Computed values

[r²SCAN+rVV10] ordered InAs0.875P0.125 [No. 216], B(i) center (remark: with the framework broken): B binding energy (one added atom) = -3.82 eV